r2SCAN meta-GGA predicts that a (0 1 1)-oriented surface of In₃SbS₂ in Immm, no. 71 has an adsorption energy of whole H2O in r2SCAN of -0.44 eV.